Computed values

r2SCAN+U, at the ground state's structure gives monoclinic YBO3 an estimated depth of Ce³⁺'s 5d level below the conduction band of 0.93 eV.
PBEsol, at the ground state's structure predicts that Cs2LuYSi2S8 in P1 has an estimated depth of Ce³⁺'s 5d level below the conduction band of 0.65 eV.
PBEsol, at the ground state's structure gives AcKO2 in R-3m an estimated depth of Ce³⁺'s 5d level below the conduction band of -0.21 eV.
PBEsol, at the ground state's structure gives CaBaGeO4 in Pnma an estimated depth of Ce³⁺'s 5d level below the conduction band of 0.23 eV.
r2SCAN+U, at the ground state's structure gives X1-La2SiO5 an estimated depth of Ce³⁺'s 5d level below the conduction band of 0.50 eV.